TiMnGe (space group Pnma) was studied in r2SCAN, where its electrons per atom (filled shells, Ti 3d) equals 3.0, its band centre from the Fermi level (filled shells, Ti 3d) equals -1.78 eV, its electrons per atom (filled shells, Mn 3d) equals 5.7, its band centre from the Fermi level (filled shells, Mn 3d) equals -2.95 eV, its electrons per atom (filled shells, Ge 4s) equals 1.4 and its band centre from the Fermi level (filled shells, Ge 4s) equals -9.61 eV.
Within GFN1-xTB (tight binding), Ru (ruthenium) (+1.6% biaxial (0001) strain at constant perpendicular cell length) is found to have an energy relative to the unstrained cell of 11.56 meV/atom and a mean in-plane stress, positive in tension of 7.326 GPa.
Fd-3m NdMg2(110) on F-43m ZnS(110) was studied in r2SCAN+rVV10 with HSE06 band edges (remark: this method failed a lab check: a barrier's change between two metals on one substrate; 4f levels left out), where its electron barrier equals 1.14 eV and its hole barrier equals 2.26 eV.
ZrOSe (space group P4/nmm) was studied in r2SCAN, where its distance to the next valence band equals 0.00 eV.